First-principles data

Within r2SCAN, CsAlCl4 in I-4 is found to have a conventional cell volume of 374.6 Å³ and a number of atoms in the cell of 12.